We ran r2SCAN on a (110) slab of orthorhombic SnIn2Pd2Co4Sc3 [Immm] and found that its work function φ is 3.96 eV.

When Ti2GaN [P63/mmc] (partner: Zn(0001)) is calculated with r²SCAN+rVV10, the Wad on Zn(0001) (r²SCAN+rVV10) is 3.36 J/m² and the Wad/W_coh with Zn(0001) (r²SCAN+rVV10) is 2.82.

When the 121Sb Mössbauer spectrum of La2Pd2Pt6Sb [Amm2] is calculated with r2SCAN, the isomer shift (IS) at the Sb site relative to InSb is 2.41 mm/s, the eQV_zz(Sb) is -1.94 mm/s, the Vzz at the Sb nucleus is 4.43 ×10²¹ V/m² and the asymmetry parameter η of the Sb EFG tensor is 0.38.

We ran r2SCAN on tetragonal Ag2BaGeAs [I4mm] and found that its ⟨V_Bader⟩(Ba) is 25.8 Å^3, its ⟨V_Bader⟩(Ag) is 21.5 Å^3, its ⟨V_Bader⟩(Ge) is 21.4 Å^3 and its ⟨V_Bader⟩(As) is 26.1 Å^3.

We ran r²SCAN+rVV10 on a (10-12) slab of trigonal Pb2GeTeSe2 [P3m1] and found that its surface formation energy is 0.35 J/m².

When hexagonal Bi2Si3O9 [P6_3/m] is calculated with r2SCAN, the sum of the elastic compliance constants s11 and s12 at 0 K is 7.80 1/TPa, the s13(0 K) is -3.05 1/TPa and the s33(0 K) is 14.8 1/TPa.

We ran r2SCAN on orthorhombic Ti2CaBaO6 [Amm2] and found that its highest phonon frequency ω_max is 831 cm-1, its highest LO phonon frequency at Γ is 823 cm-1, its average phonon wavenumber is 338 cm-1, its Debye temperature θD from the average phonon frequency is 648 K, its maximum phonon gap is 61 cm-1 and its zero-point vibrational energy is 62.8 meV per atom.

When a neutral zinc-site vacancy in stannite ZnCu2SiTe4 [I-42m] (Zn-rich conditions) is calculated with r²SCAN+rVV10, the unrelaxed formation energy E_f is 1.32 eV and the change in total magnetic moment is 0.0 Bohr magnetons.

We ran PBEsol on tetragonal Sn3Cr [I4/mmm] and found that its net magnetic moment μ is 1.00 Bohr magnetons per atom.

We ran the study of adsorption in HSE06+D4 (starting from r²SCAN's structures) on a (100) slab of monoclinic CdCu2SiSe2S2 [C2] and found that its ΔE_H* (HSE06+D4) is 1.41 eV.

We ran PBEsol on tetragonal ZnFe2NiN [P4/mmm] and found that its lowest q = 0 optical phonon frequency ν_opt (minus sign if imaginary) is 146.6 cm-1.

We ran PBEsol on cubic Ag3CuMg4Sb4 [P-43m] and found that its formation energy is -0.26 eV/atom.

We ran r2SCAN on a neutral oxygen-site vacancy in Ruddlesden-Popper SnBa2O4 [I4/mmm] (O-rich growth conditions, 4c site at fractional coordinates (0, 0.5, 0)) and found that its unrelaxed formation energy E_f is 5.00 eV and its change in total magnetic moment is 0.0 Bohr magnetons.

When monoclinic Pt2K2Rb7C4I5 [P2_1/m] is calculated with r²SCAN+rVV10, the G is 10 GPa and the E-modulus is 26 GPa.

We ran r2SCAN on CuKCs2F6 double perovskite and found that its G is 20.4 GPa, its E-modulus is 52.5 GPa, its Poisson's ratio ν is 0.29, its mass density is 4.47 g cm⁻³, its bulk modulus B is 41.0 GPa and its universal anisotropy is 0.31.

We ran r²SCAN+rVV10 on hexagonal CdSe [P6_3/mmc] and found that its mass density is 5.87 g cm⁻³, its energy above the convex hull of competing phases is 87 meV per atom and its atomization energy per atom is 2.65 eV/atom. When CdSe (P63mc) is measured, the density is 5.66 g/cm³ and the cohesive energy is 484 kJ/mol (heats of formation).